First-principles data

Rb2DyCuSe3 (P63/mmc)
functional: r²SCAN
remark: 4f moments left out
magnetic moment: 0.00 μB per formula unit